Calculated properties

With r²SCAN, we obtain for tetragonal Y₂CuAl₇ (space group P4mm, #99) a N_4d(EF) of Y in states/(eV·Y atom) of 0.56, a N_3d(EF) of Cu in states/(eV·Cu atom) of 0.048 and a N_3p(EF) of Al in states/(eV·Al atom) of 0.18.

With r²SCAN, we obtain for hexagonal Y₃Co₄Al₁₂ (space group P6₃/mmc, #194) a maximum ρλ over the transport axes of 46.4 ×10⁻¹⁶ Ω m².

Calculations on monoclinic TiPtCu₂Zn (space group P2₁/m, #11) with r²SCAN yield a plasma energy of 3.23 eV, a Fermi-surface rms average of vF of 3.76 ×10⁵ m/s, a ρ0λ product of 18.5 ×10⁻¹⁶ Ω m², a minimum plasma energy ħω_p of 2.28 eV, a Drude plasma energy (maximum over directions) of 3.72 eV and a ρλ product along the best axis of 14.3 ×10⁻¹⁶ Ω m².

Calculations on C12H10N2PtS2 (space group C2/c) with r2SCAN+rVV10 yield a Bader volume averaged over N sites of 11.1 Å^3, a Bader volume averaged over H sites of 6.7 Å^3, a Bader volume averaged over Pt sites of 21.7 Å^3, a Bader volume averaged over C sites of 10.3 Å^3 and a Bader volume averaged over S sites of 27.8 Å^3.

With r2SCAN+rVV10, we obtain for monoclinic Ac₄SbBr₅ (space group C2/m, #12) a net spin moment of 0.00 μ_B/atom.

With GGA-PBEsol, we obtain for cubic ordered Ge₀.₅Si₂.₅N₄ (space group F-43m, #216) (under 4 GPa pressure) (remark: without LO-TO splitting) a top zone-centre optical mode of 979 cm^-1.

With HSE06, as a correction to r2SCAN+rVV10, we obtain for a (0 1 0)-oriented surface of monoclinic indium niobate (InNbO₄) (space group P2/c, #13) a surface ionisation potential at the HSE06 level of 7.95 eV and an EA (HSE06, most stable surface) of 3.10 eV.

Calculations on substitutional magnesium on the gallium site (MgGa) in tetragonal Ga₂SiSe (space group I-42d, #122) with r2SCAN with HSE06 band edges yield a (0/−) thermodynamic transition level above the valence band edge of 0.36 eV and a (0/−) thermodynamic transition level below the conduction band edge of 1.39 eV.

Calculations on monoclinic Mg₃In₂Sn₃ (space group C2, #5) with r²SCAN yield a Re εr at 633 nm wavelength of -31 and an ε″(633 nm) of 27.

With r²SCAN, we obtain for a nanosheet of rhombohedral Sr₂TeBr₂ (space group R-3m, #166) (number of layers: 1) a VBM depth below vacuum of 6.12 eV.

With r²SCAN, we obtain for orthorhombic MnFe₆Ge₆ (space group Immm, #71) an occupation n_3d per Mn atom of 5.6, a band center ε_3d − EF of occupied Mn states of -3.40 eV, an occupation n_3d per Fe atom of 6.8, a band center ε_3d − EF of occupied Fe states of -2.92 eV, an occupation n_4s per Ge atom of 1.5 and a band center ε_4s − EF of occupied Ge states of -9.38 eV.

Calculations on tetragonal Sr₄PS₂Cl (space group I4/mmm, #139) with HSE yield a calculated minimum vertical gap between the valence and conduction bands of 1.98 eV and a calculated electronic band gap Eg with SOC included of 1.95 eV.

Calculations on tetragonal Mn₂Ni₉Bi (space group P4/mmm, #123) with r²SCAN yield a bulk modulus B0 of 172 GPa.

Calculations on hexagonal Nb₄AuSiC₂ (space group P-6m2, #187) with GGA-PBEsol yield an elastic stiffness constant C33 of 311.9 GPa, an elastic stiffness constant C44 of 109.2 GPa, a Poisson's ratio (Voigt–Reuss–Hill average) of 0.323, a polycrystalline longitudinal sound velocity of 6.046 km/s, a transverse elastic wave velocity in the polycrystal of 3.091 km/s and a θD from elastic constants of 426.0 K.

Calculations on the tetragonal Sc₂Pt₂SnSb (1 0 3) surface (space group P-4m2, #115) with r²SCAN yield an E_surf of 1.51 J/m^2.

With r2SCAN+rVV10 with HSE06 band edges, we obtain for 1L-MoO₃/1L-BiOBr (remark: this method failed a lab check: barrier for holes) a valence band offset (bottom layer relative to the top layer) of 1.74 eV.